compound	space group	functional	remark	result
rhombohedral ZnSiAs2 (zinc silicon arsenide)	R3m	r²SCAN	-	unit-cell volume (hexagonal axes) 261.4 Å³; number of atoms in the cell 12
rhombohedral PbSnO3 (lead metastannate)	R3m	GGA-PBE	-	unit cell volume (hexagonal axes) 216.2 Å³; number of atoms in the cell 15; volume per atom 14.42 Å³
monoclinic KScCd2F8	Cm	MACE-MPA-0 (machine-learned potential)	-	unit cell volume (24 atoms) 455.9 Å³
rhombohedral Sc2Hf2N3F2	R-3m	r²SCAN	-	unit cell volume (hexagonal axes, Z = 3) 323.7 Å³
cubic CsRbIn2Cl6	F-43m	r²SCAN	-	unit cell volume 1319 Å³; number of formula units Z 4; volume per atom 32.98 Å³
LiTl4F5	I4/m	GGA-PBEsol	-	unit cell volume (Z = 2) 354.1 Å³
tetragonal VFePt2	P4/mmm	r²SCAN	doubtful	volume of the unit cell 56.52 Å³; number of atoms in the cell 4
CaAg6Ge2	P4/mmm	GGA-PBEsol	-	conventional cell volume 166.2 Å³; number of atoms in the cell 9; volume per atom 18.47 Å³
monoclinic La3Sn4Ge2	C2/m	r2SCAN+SOC	-	cell volume V 503.4 Å³; number of atoms in the cell 18
trigonal In4GaAlN6	P3	GGA-PBEsol	-	cell volume V 166.0 Å³; number of atoms in the cell 12; volume per atom 13.83 Å³
cubic Na3As (sodium arsenide)	Fm-3m	MACE-MPA-0 (machine-learned potential)	-	unit-cell volume 361.4 Å³; number of atoms in the cell 16
monoclinic AgZnInSe3	Cm	r²SCAN	-	cell volume V (Z = 2) 313.3 Å³